With r2SCAN, we obtain for CaMg<sub>2</sub>In<sub>9</sub> (space group P4/mmm) an electrons per atom (filled shells, In 5s) of 1.3, a band centre from the Fermi level (filled shells, In 5s) of -5.02 eV, an electrons per atom (filled shells, In 5p) of 2.1 and a band centre from the Fermi level (filled shells, In 5p) of -3.24 eV. With PBEsol, we obtain for Pt<sub>2</sub>Cu<sub>3</sub> (space group I4/mmm) an elastic constant C33 of 214.9 GPa, an elastic constant C44 of 118.1 GPa, a Poisson's ratio (Hill average) of 0.357, a longitudinal speed of sound in a polycrystal of 4.481 km/s, a transverse speed of sound in a polycrystal of 2.110 km/s and an elastic Debye temperature of 301.8 K. Calculations on chlorine at an interstitial site (Cl<sub>i</sub>) in hexagonal La<sub>2</sub>O<sub>3</sub> (space group P-3m1) with r2SCAN with HSE06 band edges yield a transition level above valence band (+2/0) of 1.64 eV, a transition level below conduction band (+2/0) of 3.65 eV, a transition level above valence band (0/-1) of 2.14 eV and a transition level below conduction band (0/-1) of 3.15 eV. Calculations on HgInPSe (space group R3m) (at 300 K) with r2SCAN+rVV10 yield a lattice thermal conductivity within one 100 nm grain (a) of 1.8 W/(m K), a lattice thermal conductivity within one 100 nm grain (b) of 1.8 W/(m K) and a lattice thermal conductivity within one 100 nm grain (c) of 0.85 W/(m K). Calculations on a neutral hydrogen vacancy (V<sub>H</sub>) in diaspore (AlO(OH)) (space group Pnma) (hydrogen-rich environment) with r2SCAN yield a unrelaxed formation energy of 3.18 eV and a change of net moment of 1 μB. With r2SCAN, we obtain for Au3Sb2 (space group Ibam) a colour CIELAB (L*) of 87, a colour CIELAB (a*) of -2, a colour CIELAB (b*) of 4 and a colour CIELAB (C*) of 4. Calculations on AcCrPuO<sub>6</sub> (space group P-31c) with r2SCAN yield an energy above hull of 164 meV/atom, a cohesive energy of 5.98 eV/atom, a density of 7.72 g/cm³ and a formation energy with spin-orbit coupling of -2.983 eV/atom. Calculations on BaZn<sub>9</sub>Al<sub>4</sub> (space group I4/mcm) with r2SCAN yield a states at the Fermi level of 0.26 per eV per atom. Calculations on electrons in Nb2Co2GaBi (space group I-42d) with r2SCAN with spin–orbit coupling (remark: The undoped crystal's own electrons and holes change the coefficient by 10 μV/K or more up to 10¹⁹ per cm³ at 900 K, and the second set's often at heavier doping and lower temperature too. Those values hang on the gap, and on giving electrons and holes the same relaxation time. HSE06 gives these bands a gap of 1.25 eV) yield a Seebeck coefficient at 600 K (doping 1e+18 per cm³) of -747 μV/K, a Seebeck coefficient at 600 K (doping 1e+19 per cm³) of -549 μV/K, a Seebeck coefficient at 600 K (doping 1e+20 per cm³) of -353 μV/K and a Seebeck coefficient at 600 K (doping 1e+21 per cm³) of -168 μV/K. Calculations on ScAg<sub>2</sub>Al<sub>3</sub> (space group P6/mmm) with AM05 yield a calculated band gap of 0.00 eV. With r2SCAN, we obtain for Sr<sub>2</sub>AgIn<sub>4</sub>Ga<sub>3</sub> (space group P-4m2) a field gradient Vzz (Sr) of -1.96 ×10²¹ V/m², a field gradient's asymmetry (Sr) of 0.78, a quadrupole coupling size (Sr) of 14.4 MHz, a highest NQR line (Sr) of 2.28 MHz, a field gradient Vzz (Ag) of -5.40 ×10²¹ V/m² and a field gradient's asymmetry (Ag) of 0.00. With r2SCAN+rVV10, we obtain for BaAg<sub>3</sub>S<sub>3</sub> (space group P6<sub>3</sub>/m) an interband ε2 (0.5 eV) of 13, an interband ε2 (0.75 eV) of 10, an interband ε2 (1 eV) of 7.3, an interband ε2 (1.25 eV) of 2.4, an interband ε2 (1.5 eV) of 0.52 and an interband ε2 (2 eV) of 0.37.